First-principles data

Ca2PtAu3 (R-3m) by DFT-LDA → unit-cell volume (hexagonal axes) 349.0 Å³, number of atoms in the cell 18
NaLi2AlF6 (Pna21) by PBE0 → unit-cell volume 426.0 Å³, number of formula units Z 4